Simulation summary

MgI2 (R-3m) was studied in SevenNet-l3i5+D3(BJ) (machine-learned potential), where its unit cell volume (hexagonal axes) equals 304.8 Å³ and its number of atoms in the cell equals 9.

Within MEAM (force field), Fe5CoNi (Cm) is found to have a unit cell volume of 162.9 Å³ and a number of formula units Z of 2.

Within MACE-MPA-0 (machine-learned potential), CdSnGa4O8 (F-43m) is found to have a cell volume (Z = 4) of 691.5 Å³ and a volume per atom of 12.35 Å³.

Within r²SCAN, HgAl2O4 (Pnnm) is found to have a volume of the unit cell (14 atoms) of 152.3 Å³.

Within HSE06+D3, Sr3Fe2O5Br2 (I4/mmm) is found to have a cell volume (24 atoms) of 384.2 Å³.

CaSnN2 (R-3m) was studied in GGA-PBEsol, where its volume of the conventional unit cell (hexagonal axes) equals 225.0 Å³ and its number of atoms in the cell equals 12.

Bi4As2S3 (C2/m) was studied in r2SCAN+rVV10, where its volume of the conventional unit cell equals 2935 Å³ and its number of atoms in the cell equals 108.

Within r²SCAN, BaCdS2 (Pnma) is found to have a cell volume of 437.0 Å³, a number of formula units Z of 4 and a volume per atom of 27.31 Å³.

ZrNb2N (P4/nmm) was studied in GGA-PBEsol, where its cell volume V equals 119.9 Å³, its number of formula units Z equals 2 and its volume per atom equals 14.99 Å³.

BeMg3Se2Te2 (Pmm2) was studied in HSE06, where its unit cell volume equals 216.7 Å³, its number of formula units Z equals 1 and its volume per atom equals 27.08 Å³.

ordered K0.75Rb1.25PdSSe (P1) was studied in r²SCAN, where its unit cell volume equals 544.2 Å³, its number of atoms in the cell equals 20 and its volume per atom equals 27.21 Å³.

Within PET-OMat-S+D3(BJ) (machine-learned potential), Sb2SeSI2 (Pmc2_1) is found to have a unit cell volume of 358.3 Å³ and a number of formula units Z of 2.